Fe2O24P6Ti3V (space group P1) | r2SCAN+U | average electron effective mass 46.00 m0